Simulation summary

At the r²SCAN level, the (010) surface plane of AlH6Na3 (P21/c) (terminated by H over H and NaH, from the bulk band edges) shows a surface electron affinity of 1.87 eV.

At the r²SCAN level, Co2AlB2 (Cmmm) shows a bulk modulus of 229 GPa.